We ran r2SCAN on Th2N2ICl [P4mm] and found that its volumetric mass density is 7.77 g/cm^3, its energy relative to competing phases is 26 meV/atom and its cohesion energy is 6.22 eV atom⁻¹.
When PtZnF6 [R-3, rhombohedral] is calculated with r2SCAN, the volumetric mass density is 6.32 g/cm^3, the energy relative to competing phases is -85 meV/atom and the cohesion energy is 3.51 eV atom⁻¹. Experiment gives it a density of 6.31 g/cm³ (LiSbF6 type, powder).
We ran r²SCAN+rVV10 on ThLi2Sb2 [P-3m1, trigonal] and found that its volumetric mass density is 6.07 g/cm^3, its energy relative to competing phases is 10 meV/atom and its cohesion energy is 3.95 eV atom⁻¹.
When IrHoSi3 [I4mm, tetragonal] is calculated with r2SCAN, the volumetric mass density is 8.69 g/cm^3 and the DOS(E_F) is 0.25 per eV per atom.
We ran r2SCAN on AuLa2NBr2 [Ibam, orthorhombic] and found that its volumetric mass density is 6.61 g/cm^3 and its cohesion energy is 4.90 eV atom⁻¹.
We ran r2SCAN on Mn3Sb2 [P42/nmc, tetragonal] and found that its volumetric mass density is 5.31 g/cm^3, its energy relative to competing phases is 64 meV/atom and its cohesion energy is 3.09 eV atom⁻¹.
We ran r2SCAN on CeLi2As2 [P-3m1, trigonal] and found that its volumetric mass density is 4.68 g/cm^3, its energy relative to competing phases is 11 meV/atom and its cohesion energy is 3.72 eV atom⁻¹.
We ran r²SCAN+U on K4Ni3Mn5O18 [P1] and found that its volumetric mass density is 3.78 g/cm^3.
We ran r2SCAN on Ti3MnN3 [P4/mmm, tetragonal] and found that its volumetric mass density is 5.61 g/cm^3, its energy relative to competing phases is 51 meV/atom, its cohesion energy is 6.14 eV atom⁻¹ and its DOS(E_F) is 0.50 per eV per atom.
We ran r²SCAN+rVV10 on NaPbOCl [P4/nmm] and found that its volumetric mass density is 4.53 g/cm^3, its energy relative to competing phases is 84 meV/atom and its cohesion energy is 3.72 eV atom⁻¹.
When ScRu3Si2 [P6/mmm] is calculated with r²SCAN+rVV10, the volumetric mass density is 7.32 g/cm^3, the cohesion energy is 6.21 eV atom⁻¹ and the DOS(E_F) is 0.63 per eV per atom.
We ran r²SCAN+rVV10 on CdAg2Se2 [P-3m1, trigonal] and found that its volumetric mass density is 7.44 g/cm^3, its cohesion energy is 2.92 eV atom⁻¹ and its DOS(E_F) is 0.013 per eV per atom.
We ran r2SCAN on CdY5As4 [I4/m, tetragonal] and found that its volumetric mass density is 5.60 g/cm^3, its energy relative to competing phases is 131 meV/atom, its cohesion energy is 4.72 eV atom⁻¹ and its DOS(E_F) is 0.58 per eV per atom.
We ran PBE on Sn2MgLa2 [P4/mbm, tetragonal] and found that its volumetric mass density is 5.90 g/cm^3, its energy relative to competing phases is -4 meV/atom, its cohesion energy is 3.96 eV atom⁻¹ and its DOS(E_F) is 0.52 per eV per atom.
When SbB3N4 [Pmm2] is calculated with PBE+D3(BJ), the volumetric mass density is 3.329 g/cm^3, the average nearest-neighbor distance is 1.482 Å, the lattice parameter along the a axis is 2.637 Å, the cell length b is 6.454 Å, the length of lattice vector c is 6.161 Å and the average nearest-neighbor distance at the 3-coordinate Sb site is 2.242 Å.
When NaAlC2O6 [R-3, rhombohedral] is calculated with r2SCAN, the volumetric mass density is 2.92 g/cm^3, the energy relative to competing phases is -77 meV/atom and the cohesion energy is 5.76 eV atom⁻¹.
We ran vdW-DF3-opt2 on ZrAsTe [Immm, orthorhombic] and found that its volumetric mass density is 7.17 g/cm^3, its energy relative to competing phases is -35 meV/atom and its DOS(E_F) is 0.12 per eV per atom.
When Bi2NdO4Cl [P4/mmm, tetragonal] is calculated with PBE, the volumetric mass density is 7.60 g/cm^3 and the energy relative to competing phases is -72 meV/atom.
We ran r2SCAN on Al2KGe [P4/nmm, tetragonal] and found that its volumetric mass density is 2.99 g/cm^3, its energy relative to competing phases is 64 meV/atom, its cohesion energy is 3.12 eV atom⁻¹ and its DOS(E_F) is 0.25 per eV per atom.
When SnAgCa [Pnma, orthorhombic] is calculated with r2SCAN, the volumetric mass density is 6.00 g/cm^3, the energy relative to competing phases is 24 meV/atom, the cohesion energy is 3.28 eV atom⁻¹ and the DOS(E_F) is 0.42 per eV per atom.
When NbGaCl6 [R-3, rhombohedral] is calculated with r²SCAN+D4, the volumetric mass density is 2.86 g/cm^3 and the energy relative to competing phases is 130 meV/atom.
When Ta3Tc [Fm-3m] is calculated with r²SCAN+rVV10, the volumetric mass density is 15.94 g/cm^3, the cohesion energy is 8.15 eV atom⁻¹ and the DOS(E_F) is 0.766 per eV per atom.
When La2MnO4 [I4/mmm] is calculated with r²SCAN+rVV10, the volumetric mass density is 6.79 g/cm^3, the energy relative to competing phases is 94 meV/atom, the cohesion energy is 6.48 eV atom⁻¹ and the DOS(E_F) is 0.12 per eV per atom.
When BiAgTe2 [R3m, rhombohedral] is calculated with r²SCAN+rVV10, the volumetric mass density is 7.71 g/cm^3 and the cohesion energy is 2.85 eV atom⁻¹. Experimentally, BiAgTe2 (room-temperature phase, hexagonal) has a density of 8.3 g/cm³ (298 K, not thermodynamically stable, X-ray).